First-principles data

Cu<sub>2</sub>MgTiSTe<sub>3</sub> (space group Cm, monoclinic) | HSE06 hybrid DFT | cell volume (16 atoms): 420.4 Å³ | volume per atom: 26.27 Å³
Li5NpO6 (space group C2/m) | r2SCAN meta-GGA | cell volume: 227.0 Å³ | number of formula units Z: 2
ZnMnGeO<sub>4</sub> (space group Pnma, orthorhombic) | r²SCAN+U+rVV10 | cell volume: 325.4 Å³ | number of formula units Z: 4
ScBeSi (scandium beryllium silicide) (space group P6<sub>3</sub>/mmc, hexagonal) | r2SCAN meta-GGA | cell volume: 90.30 Å³ | number of formula units Z: 2 | volume per atom: 15.05 Å³
FeMn<sub>2</sub>Pd<sub>2</sub>Ni<sub>3</sub> intermetallic (space group P2/m, monoclinic) | DFT (PBEsol) (remark: not the ground state) | cell volume: 99.26 Å³ | number of atoms in the cell: 8
ScIrSi3 (space group I4mm) | DFT (PBE) | cell volume: 164.5 Å³ | number of atoms in the cell: 10
SnInSeS (space group R3m, rhombohedral) | SevenNet-0 (machine-learned potential) | cell volume (hexagonal axes): 342.1 Å³ | number of atoms in the cell: 12
In<sub>3</sub>BAs<sub>3</sub>Bi (space group Amm2, orthorhombic) | DFT (PBEsol) | cell volume (16 atoms): 373.7 Å³ | volume per atom: 23.36 Å³
ZrN (zirconium nitride) (space group P6<sub>3</sub>/mmc, hexagonal) | rev-vdW-DF2 | cell volume: 48.53 Å³ | number of atoms in the cell: 4 | volume per atom: 12.13 Å³
Re<sub>4</sub>RuAl<sub>3</sub> intermetallic (space group P4/mmm, tetragonal) | DFT (PBEsol) | cell volume: 111.3 Å³ | number of atoms in the cell: 8 | volume per atom: 13.91 Å³
WB<sub>2</sub>S<sub>4</sub> (space group P6<sub>3</sub>/mmc, hexagonal) | r²SCAN+rVV10 | cell volume: 221.1 Å³ | number of atoms in the cell: 14 | volume per atom: 15.79 Å³
ZrTiN<sub>2</sub>Cl<sub>2</sub> (space group Pmm2, orthorhombic) | SevenNet-0+D3(BJ) (machine-learned potential) | cell volume: 109.1 Å³ | number of formula units Z: 1
ZrSSe (space group P-6m2) | PBE+D3(BJ) | cell volume: 136.5 Å³ | number of atoms in the cell: 6 | volume per atom: 22.75 Å³
rock-salt SnSe (space group Fm-3m) | DFT (PBE) | cell volume: 222.6 Å³ | number of formula units Z: 4 | volume per atom: 27.83 Å³
Rb<sub>3</sub>ICl<sub>2</sub>F<sub>6</sub> (space group C2/m, monoclinic) | DFT (PBEsol) | cell volume (24 atoms): 643.2 Å³
LiTlZn<sub>2</sub>S<sub>4</sub> (lithium thallium zinc sulfide) (space group I-4, tetragonal) | r²SCAN+rVV10 | cell volume (Z = 2): 338.1 Å³ | volume per atom: 21.13 Å³